HSE06 predicts that the vacancy-H pair (V_O–H_i) in ferroelectric orthorhombic HfO2 has a binding energy Eb (V_O^2+ + H_i^1+ ⇌ (V_O–H_i)^3+, isolated defects minus complex) of -0.13 eV, a binding energy Eb (V_O^0 + H_i^1- ⇌ (V_O–H_i)^1-, isolated defects minus complex) of 0.73 eV and a binding energy Eb (V_O^2- + H_i^1- ⇌ (V_O–H_i)^3-, isolated defects minus complex) of 0.53 eV.
r²SCAN gives Bi3InS6 (R3m) (remark: with spin-orbit coupling) an E_hull (compound itself excluded from the hull) of 43 meV/atom.
r²SCAN gives TiRhPtIn (I-4m2, No. 119) a Ti 3d contribution to N(EF) in states per eV per Ti atom of 0.41, a Rh 4d contribution to N(EF) in states per eV per Rh atom of 0.20, a Pt 5d contribution to N(EF) in states per eV per Pt atom of 0.12, an In 5s contribution to N(EF) in states per eV per In atom of 0.003 and an In 5p contribution to N(EF) in states per eV per In atom of 0.12.
r²SCAN predicts that Pb3CuGe5O14 (C2/c) has an E_hull of 4 meV/atom, a cohesive energy per atom of 4.72 eV atom⁻¹, a calculated density of 6.67 g/cm3 and a DFT+SOC formation energy of -1.568 eV atom⁻¹.
r²SCAN predicts that double perovskite Ba2CaTeO6 has an rms vibrational amplitude of barium along a single axis at T = 0 K of 0.037 Å, an rms vibrational amplitude of calcium along a single axis at T = 0 K of 0.042 Å, an rms vibrational amplitude of tellurium along a single axis at T = 0 K of 0.027 Å and an rms vibrational amplitude of oxygen along a single axis at T = 0 K of 0.063 Å.
r²SCAN gives V2RhPt (P4/mmm, No. 123) a volume dependence of the magnetic moment, ∂ln m/∂ln V of 7.40 and a bulk modulus of 221 GPa.
r²SCAN predicts that the EuGe2-type SrGe2(01-11) surface has a vacuum work function of 3.7 eV.
r²SCAN gives TbBS3 (Pna21) a centre of the most intense infrared absorption band of 803 cm-1, an integrated intensity of the strongest infrared absorption band of 562 km/mol, an infrared intensity sum of 2565 km/mol and a highest polar LO phonon frequency of 900 cm-1.
PBEsol predicts that Sn substituting for Cu in CaCuO2 (P4/mmm) (1 in 8) (remark: doubtful) has a substitution energy E_sub of -0.5 eV.
r2SCAN+U predicts that a neutral Ca vacancy in Ca2MnSbO6 (P21/m) (site 2e at 0.51 0.25 0.04, Ca-rich) has a formation enthalpy of 8.3 eV.
r2SCAN with HSE06 band edges gives the Y vacancy in BaY2O4 (Pnma, No. 62) (Wyckoff position 4c at (0.07, 0.25, 0.39), growth conditions giving the defect its lowest formation energy) (remark: further charges may be stable) a defect formation energy of the +1 charge state for EF at the valence band edge of 3.91 eV, a defect formation energy of the 0 charge state for EF at the valence band edge of 4.96 eV, a defect formation energy of the -1 charge state for EF at the valence band edge of 6.04 eV, a defect formation energy of the -2 charge state for EF at the valence band edge of 6.89 eV and a defect formation energy of the -3 charge state for EF at the valence band edge of 8.71 eV.
r2SCAN with HSE06 band edges predicts that a N dopant on a S site in Ga2S3 (Imm2, No. 44) (Wyckoff position 4d (0, 0.33, 0.24), growth conditions most favorable for the defect) (remark: further charges may be stable) has a defect formation energy at mid-gap of 1.35 eV.